Simulation summary

ScCuSb (space group P63mc, hexagonal) by DFT (PBE) -> crystallographic density D_x 6.62 g/cm^3, formation energy ΔE_cp relative to the most competing phases 102 meV per atom, E_coh per atom 3.98 eV/atom, Fermi-level density of states 0.53 per eV per atom
Cu2HfCl4F2 (space group Fmmm) by DFT (r2SCAN) -> crystallographic density D_x 3.69 g/cm^3, formation energy ΔE_cp relative to the most competing phases 69 meV per atom, E_coh per atom 4.26 eV/atom
LaLuO3 (lanthanum lutetium oxide) (space group R-3c, rhombohedral) by DFT (PBE) -> crystallographic density D_x 7.97 g/cm^3, formation energy ΔE_cp relative to the most competing phases 58 meV per atom, E_coh per atom 6.97 eV/atom
Pr3Mg2Au3Pb (space group Amm2, orthorhombic) by DFT (r2SCAN) -> crystallographic density D_x 9.39 g/cm^3, formation energy ΔE_cp relative to the most competing phases 5 meV per atom, Fermi-level density of states 0.58 per eV per atom
BaAlSi (space group P63/mmc, hexagonal) by DFT (r2SCAN) -> crystallographic density D_x 3.83 g/cm^3, formation energy ΔE_cp relative to the most competing phases -40 meV per atom, E_coh per atom 3.91 eV/atom, Fermi-level density of states 0.45 per eV per atom
Sr2HfReO6 (space group P-62c, hexagonal) by DFT (r2SCAN) -> crystallographic density D_x 7.91 g/cm^3, formation energy ΔE_cp relative to the most competing phases 43 meV per atom, E_coh per atom 6.42 eV/atom
ThRu3C (space group Pm-3m, cubic) by DFT (r2SCAN) -> crystallographic density D_x 12.18 g/cm^3, E_coh per atom 6.79 eV/atom, Fermi-level density of states 0.378 per eV per atom
Rb4OF2 (space group I4/mmm, tetragonal) by DFT (r2SCAN) -> crystallographic density D_x 4.10 g/cm^3, formation energy ΔE_cp relative to the most competing phases 62 meV per atom
perovskite-type EuRh3B by DFT (r2SCAN) -> crystallographic density D_x 10.44 g/cm^3, formation energy ΔE_cp relative to the most competing phases 29 meV per atom, E_coh per atom 5.47 eV/atom
TiNb2 (space group Fmmm, orthorhombic) by DFT (r2SCAN) -> crystallographic density D_x 7.29 g/cm^3, E_coh per atom 5.82 eV/atom, Fermi-level density of states 1.254 per eV per atom
KScS2 (space group R-3m, rhombohedral) by DFT (r2SCAN) -> crystallographic density D_x 2.67 g/cm^3
(NO2)BF4 (space group R3m, rhombohedral) by optB86b-vdW -> crystallographic density D_x 2.16 g/cm^3, formation energy ΔE_cp relative to the most competing phases 33 meV per atom
LaInBr4 (space group I41/amd) by optB86b-vdW -> crystallographic density D_x 4.76 g/cm^3, formation energy ΔE_cp relative to the most competing phases 75 meV per atom
SrNiO2 (space group Cmcm, orthorhombic) by r²SCAN+U+rVV10 -> crystallographic density D_x 5.43 g/cm^3, formation energy ΔE_cp relative to the most competing phases 141 meV per atom
K2ZnH4 (potassium tetrahydridozincate) (space group Fddd, orthorhombic) by r²SCAN+rVV10 -> crystallographic density D_x 2.04 g/cm^3, formation energy ΔE_cp relative to the most competing phases 56 meV per atom, E_coh per atom 2.12 eV/atom
L12 Ni3Ge (space group Pm-3m) by DFT (PBEsol) -> crystallographic density D_x 9.423 g/cm^3, average nearest-neighbour interatomic distance 2.493 Å, a 3.526 Å, average nearest-neighbor distance at the 12-coordinate Ge site 2.493 Å [experimental value: a = 3.567 Å (Cu3Au type)]
cubic cesium silver indium chloride by DFT (r2SCAN) -> crystallographic density D_x 4.00 g/cm^3, formation energy ΔE_cp relative to the most competing phases -20 meV per atom, E_coh per atom 3.13 eV/atom
Co19O20 (space group P1) by r²SCAN+U -> crystallographic density D_x 5.06 g/cm^3, formation energy ΔE_cp relative to the most competing phases 67 meV per atom
Hf3CS2 (space group R-3m, rhombohedral) by DFT (r2SCAN) -> crystallographic density D_x 10.88 g/cm^3, formation energy ΔE_cp relative to the most competing phases 49 meV per atom, E_coh per atom 6.94 eV/atom, Fermi-level density of states 0.17 per eV per atom
Gd2SnO2Br4 (space group P-3m1) by r²SCAN+rVV10 -> crystallographic density D_x 5.80 g/cm^3, formation energy ΔE_cp relative to the most competing phases 69 meV per atom, E_coh per atom 4.98 eV/atom
Ba2Lu4Rh11 (space group P-3m1, trigonal) by DFT (PBE) -> crystallographic density D_x 10.28 g/cm^3, formation energy ΔE_cp relative to the most competing phases 20 meV per atom, E_coh per atom 5.44 eV/atom, Fermi-level density of states 0.60 per eV per atom
CoCrMoO6 (space group P42nm, tetragonal) by r²SCAN+rVV10 -> crystallographic density D_x 5.72 g/cm^3, formation energy ΔE_cp relative to the most competing phases 26 meV per atom, E_coh per atom 5.52 eV/atom
In2AlN3 (space group Imm2) by DFT (PBEsol) -> crystallographic density D_x 6.071 g/cm^3, average nearest-neighbour interatomic distance 1.982 Å, a 3.359 Å, b-axis length 10.16 Å, cell length c 4.787 Å, average nearest-neighbor distance at the 4-coordinate In site 2.152 Å
Mg2IrPt2Al (space group P4mm, tetragonal) by DFT (r2SCAN) -> crystallographic density D_x 12.29 g/cm^3, formation energy ΔE_cp relative to the most competing phases 26 meV per atom, E_coh per atom 5.18 eV/atom, Fermi-level density of states 0.18 per eV per atom